{"formula": "CaIr4Si2", "sg": "P42/mnm", "xc": "r²SCAN", "energy above hull [meV/atom]": 91, "cohesive energy [eV/atom]": 6.41, "states at Fermi level [per eV per atom]": 0.53, "unenhanced Sommerfeld coefficient [mJ/(mol K²)]": 8.68, "density [g/cm³]": 13.07, "formation energy with spin-orbit coupling [eV/atom]": -0.699}
{"formula": "ordered Mo₀.₅W₁.₅Ta", "sg": "Amm2, No. 38", "xc": "PBEsol+DMFT", "electronic heat capacity coefficient γ [mJ/(mol K²)]": 3.138}
{"formula": "NaScSi₂O₆ pyroxene", "xc": "r²SCAN", "isochoric heat capacity (50 K) [J/(mol K)]": 17, "isochoric heat capacity (100 K) [J/(mol K)]": 60, "isochoric heat capacity (200 K) [J/(mol K)]": 127, "isochoric heat capacity (298 K) [J/(mol K)]": 167, "isochoric heat capacity (600 K) [J/(mol K)]": 219, "isochoric heat capacity (1000 K) [J/(mol K)]": 237}
{"formula": "monazite-type BiAsO₄", "xc": "r²SCAN", "vibrational entropy (50 K) [J/(mol K)]": 16.2, "vibrational entropy (100 K) [J/(mol K)]": 45.6, "vibrational entropy (200 K) [J/(mol K)]": 98.4, "vibrational entropy (298 K) [J/(mol K)]": 139.8, "vibrational entropy (600 K) [J/(mol K)]": 228.6, "vibrational entropy (1000 K) [J/(mol K)]": 300.6, "observed": "BiAsO4 (phase not stated): standard entropy 168.07 J/(mol K) (298.15 K)"}